Computed values

Task: estimate the a fit to the RPA's screening (on r2SCAN's bands) result for ZnBe2Si3N6 [Cm].
Answer: range-separation parameter 1.48 Å⁻¹

Q: What does a fit to the RPA's screening (on r2SCAN's bands) give for ordered SrSnV2W0.5Mo0.5O11 [P1]?
A: The range-separation parameter is 1.32 Å⁻¹.